DFT results

When tetragonal BaAu₂Zn₂ (No. 129) is calculated with r2SCAN meta-GGA, the nearest neighbours (Au–Zn) is 2.65 Å and the nearest neighbours (Ba–Au) is 3.42 Å.
When monoclinic Sc₄Ni₂GaGe₄ (No. 12) is calculated with r2SCAN meta-GGA, the nearest neighbours (Ni–Ge) is 2.36 Å, the nearest neighbours (Ga–Ge) is 2.70 Å, the nearest neighbours (Sc–Ge) is 2.72 Å and the nearest neighbours (Sc–Ni) is 2.78 Å.
When rhombohedral Sc₃PdZn₈ (No. 160) is calculated with r2SCAN meta-GGA, the nearest neighbours (Zn–Zn) is 2.53 Å, the nearest neighbours (Sc–Pd) is 2.90 Å and the nearest neighbours (Sc–Zn) is 2.92 Å.
When cubic TiCo₁₀B₃ (No. 225) is calculated with r2SCAN meta-GGA, the nearest neighbours (Co–B) is 2.05 Å and the nearest neighbours (Ti–Co) is 2.38 Å.